DFT results

* triclinic C13H13ClN2O (space group P-1): r2SCAN+rVV10 unit cell volume (60 atoms) 544.8 Å³
* Cs4Si3S3 (space group Fmm2): PBEsol volume of the conventional unit cell 1371 Å³, number of formula units Z 4
* trigonal BiHfSbO6 (space group P-31c): r²SCAN cell volume V 249.1 Å³, number of formula units Z 2
* monoclinic Bi4PO4I (space group C2/m): PBEsol volume of the conventional unit cell 385.7 Å³, number of formula units Z 2, volume per atom 19.29 Å³
* triclinic Ni7V2O11 (space group P-1): r2SCAN+U unit cell volume 196.4 Å³, number of formula units Z 1
* hexagonal WMoSe4 (space group P-6m2): PBE+D3(BJ) cell volume V 118.8 Å³, number of atoms in the cell 6
* hexagonal BaMgAs2 (space group P-6m2): r²SCAN cell volume 112.7 Å³, number of atoms in the cell 4, volume per atom 28.18 Å³
* VCu3 (space group Fm-3m): HSE06 conventional cell volume 193.9 Å³, number of formula units Z 4, volume per atom 12.12 Å³
* monoclinic Y2ZnAl2 (space group C2/m): r²SCAN unit-cell volume 446.0 Å³, number of formula units Z 4
* 1T-HfSe2: rev-vdW-DF2 cell volume V (3 atoms) 74.49 Å³
* orthorhombic AgAl3 (space group Cmcm): BEEF-vdW volume of the unit cell 271.4 Å³, number of formula units Z 4
* monoclinic NiFe2VO6 (space group P21): r²SCAN volume of the conventional unit cell (20 atoms) 197.6 Å³